| Compound | Symmetry | Case | Method | Remark | Result |
|---|---|---|---|---|---|
| Ag₂SiF₆ | #12 | n-type conduction | HSE06 with spin–orbit coupling | - | Seebeck coefficient at 300 K (doping 1e+18 per cm³) -420 μV/K; Seebeck coefficient at 300 K (doping 1e+19 per cm³) -228 μV/K; Seebeck coefficient at 300 K (doping 1e+20 per cm³) -76 μV/K |
| Ag₆CrSiO₈ | #141 | p-type conduction | r²SCAN with spin–orbit coupling | The undoped crystal's own electrons and holes change the coefficient by 10 μV/K or more up to 10²⁰ per cm³ at 300 K, up to 10²⁰ at 600 K and up to 10²¹ at 900 K, and the second set's often at heavier doping and lower temperature too. Those values, of which some even have their sign reversed, hang on the gap, and on giving electrons and holes the same relaxation time. r2SCAN can close a real gap. HSE06 gives these bands a gap of 0.68 eV | Seebeck coefficient at 300 K (doping 1e+18 per cm³) -28 μV/K; Seebeck coefficient at 300 K (doping 1e+19 per cm³) -21 μV/K; Seebeck coefficient at 300 K (doping 1e+20 per cm³) 39 μV/K; Seebeck coefficient at 300 K (doping 1e+21 per cm³) 40 μV/K |
| BaMg₃Sn₂ | #12 | n-type conduction | HSE06 with spin–orbit coupling | - | Seebeck coefficient at 300 K (doping 1e+18 per cm³) 14 μV/K; Seebeck coefficient at 300 K (doping 1e+19 per cm³) 14 μV/K; Seebeck coefficient at 300 K (doping 1e+20 per cm³) 13 μV/K; Seebeck coefficient at 300 K (doping 1e+21 per cm³) -11 μV/K |
| CaGa₂As₂ | #194 | p-type conduction | HSE06 with spin–orbit coupling | - | Seebeck coefficient at 300 K (doping 1e+18 per cm³) 275 μV/K; Seebeck coefficient at 300 K (doping 1e+19 per cm³) 111 μV/K; Seebeck coefficient at 300 K (doping 1e+20 per cm³) 34 μV/K |
| SrCrO₄ | #14 | p-type conduction | HSE06 with spin–orbit coupling | The holes are so heavy that they may hop rather than move in bands, which the calculation assumes | Seebeck coefficient at 300 K (doping 1e+18 per cm³) 706 μV/K; Seebeck coefficient at 300 K (doping 1e+19 per cm³) 508 μV/K; Seebeck coefficient at 300 K (doping 1e+20 per cm³) 314 μV/K; Seebeck coefficient at 300 K (doping 1e+21 per cm³) 141 μV/K |
| alpha-Bi₂O₂(SeO₃) | - | p-type conduction | r²SCAN with spin–orbit coupling | - | Seebeck coefficient at 300 K (doping 1e+18 per cm³) 622 μV/K; Seebeck coefficient at 300 K (doping 1e+19 per cm³) 424 μV/K; Seebeck coefficient at 300 K (doping 1e+20 per cm³) 228 μV/K; Seebeck coefficient at 300 K (doping 1e+21 per cm³) 53 μV/K |
| LaAs2P3 | P21/m | electrons | HSE06 with spin–orbit coupling | - | Seebeck coefficient at 300 K (doping 1e+18 per cm³) -60 μV/K; Seebeck coefficient at 300 K (doping 1e+19 per cm³) -225 μV/K; Seebeck coefficient at 300 K (doping 1e+20 per cm³) -90 μV/K; Seebeck coefficient at 300 K (doping 1e+21 per cm³) -26 μV/K |
| BaCdPF | #129 | n-type conduction | HSE06 with spin–orbit coupling | - | Seebeck coefficient at 300 K (doping 1e+18 per cm³) -368 μV/K; Seebeck coefficient at 300 K (doping 1e+19 per cm³) -182 μV/K; Seebeck coefficient at 300 K (doping 1e+20 per cm³) -58 μV/K |
| Ba₂SnSe₂S₂ | #11 | p-type conduction | HSE06 with spin–orbit coupling | - | Seebeck coefficient at 300 K (doping 1e+18 per cm³) 475 μV/K; Seebeck coefficient at 300 K (doping 1e+19 per cm³) 281 μV/K; Seebeck coefficient at 300 K (doping 1e+20 per cm³) 117 μV/K; Seebeck coefficient at 300 K (doping 1e+21 per cm³) 22 μV/K |
| Pb(SeO₃)₂ | #14 | p-type conduction | r²SCAN with spin–orbit coupling | - | Seebeck coefficient at 300 K (doping 1e+18 per cm³) 628 μV/K; Seebeck coefficient at 300 K (doping 1e+19 per cm³) 430 μV/K; Seebeck coefficient at 300 K (doping 1e+20 per cm³) 237 μV/K; Seebeck coefficient at 300 K (doping 1e+21 per cm³) 75 μV/K |
| SrZnOSe | P63mc | holes | r²SCAN with spin–orbit coupling | - | Seebeck coefficient at 300 K (doping 1e+18 per cm³) 448 μV/K; Seebeck coefficient at 300 K (doping 1e+19 per cm³) 258 μV/K; Seebeck coefficient at 300 K (doping 1e+20 per cm³) 115 μV/K; Seebeck coefficient at 300 K (doping 1e+21 per cm³) 48 μV/K |
| CuScOSe | #129 | p-type conduction | r²SCAN with spin–orbit coupling | - | Seebeck coefficient at 300 K (doping 1e+18 per cm³) 603 μV/K; Seebeck coefficient at 300 K (doping 1e+19 per cm³) 408 μV/K; Seebeck coefficient at 300 K (doping 1e+20 per cm³) 231 μV/K; Seebeck coefficient at 300 K (doping 1e+21 per cm³) 84 μV/K |
| Ag₂MgSnSe₄ | #121 | n-type conduction | HSE06 with spin–orbit coupling | - | Seebeck coefficient at 300 K (doping 1e+18 per cm³) -247 μV/K; Seebeck coefficient at 300 K (doping 1e+19 per cm³) -92 μV/K; Seebeck coefficient at 300 K (doping 1e+20 per cm³) -26 μV/K |
| Li₂C₆H₄O₈S₂·2H₂O | #2 | p-type conduction | HSE06 with spin–orbit coupling | The holes are so heavy that they may hop rather than move in bands, which the calculation assumes | Seebeck coefficient at 300 K (doping 1e+18 per cm³) 734 μV/K; Seebeck coefficient at 300 K (doping 1e+19 per cm³) 535 μV/K; Seebeck coefficient at 300 K (doping 1e+20 per cm³) 336 μV/K; Seebeck coefficient at 300 K (doping 1e+21 per cm³) 135 μV/K |
| YAg₂ScO₄ | #164 | n-type conduction | HSE06 with spin–orbit coupling | - | Seebeck coefficient at 300 K (doping 1e+18 per cm³) -448 μV/K; Seebeck coefficient at 300 K (doping 1e+19 per cm³) -254 μV/K; Seebeck coefficient at 300 K (doping 1e+20 per cm³) -95 μV/K |
| BiV₃O₉ | #20 | n-type conduction | r²SCAN with spin–orbit coupling | The electrons are so heavy that they may hop rather than move in bands, which the calculation assumes | Seebeck coefficient at 300 K (doping 1e+18 per cm³) -715 μV/K; Seebeck coefficient at 300 K (doping 1e+19 per cm³) -517 μV/K; Seebeck coefficient at 300 K (doping 1e+20 per cm³) -319 μV/K; Seebeck coefficient at 300 K (doping 1e+21 per cm³) -121 μV/K |